Calculated properties

MnPdCoCu5 in No. 25 was studied in PET-OMat-S (machine-learned potential), where its unit-cell volume (8 atoms) equals 99.24 Å³.

KCuO in No. 139 was studied in GGA-PBEsol, where its unit-cell volume equals 462.3 Å³, its number of atoms in the cell equals 24 and its volume per atom equals 19.26 Å³.

Within r2SCAN+U+rVV10, Rb4Mg2FeCl11 in Amm2 is found to have a unit-cell volume (36 atoms) of 986.8 Å³.

Within MACE-MPA-0 (machine-learned potential), ZrGeO4 in No. 141 is found to have a unit-cell volume (24 atoms) of 293.1 Å³ and a volume per atom of 12.21 Å³.

Within HISS+SOC, ordered PbSe0.8Te0.2 in No. 166 is found to have a unit-cell volume (hexagonal axes) of 895.5 Å³, a number of atoms in the cell of 30 and a volume per atom of 29.85 Å³.

CdHgGe2P3As in P1 was studied in r²SCAN, where its unit-cell volume equals 184.9 Å³ and its number of atoms in the cell equals 8.

rock salt GaN in No. 225 was studied in GGA-PBE, where its unit-cell volume equals 77.80 Å³ and its number of formula units Z equals 4.

Within PET-OMat-S (machine-learned potential), Sn2Pb2CGe3 in No. 25 is found to have a unit-cell volume of 222.5 Å³ and a number of atoms in the cell of 8.

MnPtTe2 in No. 164 was studied in GGA-PBE, where its unit-cell volume (4 atoms) equals 89.14 Å³.

K3BiCl6 in No. 84 was studied in r2SCAN+rVV10, where its unit-cell volume (20 atoms) equals 578.6 Å³ and its volume per atom equals 28.93 Å³.

Within PET-OMat-S (machine-learned potential), fluorite CdF2 in No. 225 is found to have a unit-cell volume of 165.6 Å³, a number of atoms in the cell of 12 and a volume per atom of 13.80 Å³.

MgNiP in No. 187 was studied in TM, where its unit-cell volume (3 atoms) equals 43.06 Å³.

cubic BSb was studied in MACE-MPA-0+D3(BJ) (machine-learned potential), where its unit-cell volume equals 146.1 Å³, its number of atoms in the cell equals 8 and its volume per atom equals 18.26 Å³.

Mg2SSe in No. 166 was studied in PET-MAD-S 1.6 (machine-learned potential), where its unit-cell volume (hexagonal axes) equals 229.0 Å³ and its number of formula units Z equals 3.

Ti6In2N in P-3m1 was studied in GGA-PBEsol, where its unit-cell volume equals 142.3 Å³ and its number of atoms in the cell equals 9.

Within r2SCAN+rVV10, Rb3U3SnSe8 in No. 166 is found to have a unit-cell volume (hexagonal axes, 45 atoms) of 1484 Å³.